Simulation summary

According to r2SCAN meta-GGA, Ga1 N4 Ti8 (space group I4/m, no. 87) has an E_form of -1.4 eV/atom.
At the r2SCAN+U level, RbUWO6 (space group Imma) shows an E_form of -2.7 eV/atom.
At the r2SCAN+rVV10 level, Sc4SBr6 (space group Pbam) shows an E_form of -1.9 eV/atom.
At the r2SCAN+rVV10 level, chalcopyrite CuGaSe2 (space group I-42d, no. 122) shows an E_form of -0.6 eV/atom. In experiments on it, the formation enthalpy is -316.6 kJ/mol.
At the DFT (PBEsol) level, Co1 Cr3 (space group Pmmm, no. 47) shows an E_form of 0.2 eV/atom.
At the r2SCAN meta-GGA level, Li2In2SiS6 (space group Cc) shows an E_form of -1.0 eV/atom.
At the r2SCAN meta-GGA level, Li8OsO6 (space group P-1) shows an E_form of -1.8 eV/atom.
At the r2SCAN meta-GGA level, Cr1 Ta2 W1 (space group Fm-3m, no. 225) shows an E_form of 0.0 eV/atom.
According to N12, Co3 Fe3 Ni1 Pt1 (space group C2/m, no. 12) has an E_form of 0.0 eV/atom.
At the r2SCAN meta-GGA level, O4 Sn1 Sr3 (space group P4/mmm, no. 123) shows an E_form of -2.4 eV/atom.
According to vdW-DF2, rock-salt LiBr (space group Fm-3m) has an E_form of -1.7 eV/atom. As measured, it has a formation enthalpy of -350.2 kJ/mol, or -1.815 eV/atom (298 K).
According to DFT-LDA, Au1 In2 Mg3 (space group P4/mmm, no. 123) (remark: doubtful: it includes the strain energy of another functional's geometry) has an E_form of -0.3 eV/atom.
According to BEEF-vdW, Pt3 Sc4 (space group R-3m, no. 166) (remark: doubtful: it includes the strain energy of another functional's geometry) has an E_form of -1.0 eV/atom.
According to rev-vdW-DF2, B4 Tb1 (space group P4/mbm, no. 127) has an E_form of -0.6 eV/atom.
According to DFT (PBEsol), Co2 Eu1 Sb2 (space group I4/mmm, no. 139) has an E_form of -0.4 eV/atom.
At the r2SCAN meta-GGA level, Au2 Ga3 Mg3 (space group Cmcm, no. 63) shows an E_form of -0.4 eV/atom.
At the r2SCAN meta-GGA level, Al1 Ca1 La1 Mg1 (space group F-43m, no. 216) shows an E_form of -0.2 eV/atom.
According to r2SCAN+D3(BJ), ordered In0.25Al0.75As0.25Sb0.75 (space group Amm2, no. 38) has an E_form of -0.3 eV/atom.
According to r2SCAN meta-GGA, As4 K4 Ti2 Zn1 (space group P-42m, no. 111) has an E_form of -0.6 eV/atom.
At the r2SCAN meta-GGA level, O8 P2 Zn3 (space group P21/c, no. 14) shows an E_form of -2.1 eV/atom. As measured, O8 P2 Zn3 (monoclinic) has a formation enthalpy of -2900 kJ/mol.
At the r2SCAN+U level, O11 Ti6 (space group P-1, no. 2) shows an E_form of -3.2 eV/atom.
At the MACE-MPA-0 (machine-learned potential) level, Be1 S1 Se4 Zn4 (space group R3m, no. 160) shows an E_form of -0.7 eV/atom.
At the r2SCAN meta-GGA level, B2 Ir5 Mg2 W1 (space group P4/mbm, no. 127) shows an E_form of -0.5 eV/atom.
According to PET-MAD-S 1.6 (machine-learned potential), Cd1 Pb1 S3 Sn1 (space group Pmn21, no. 31) has an E_form of -0.6 eV/atom.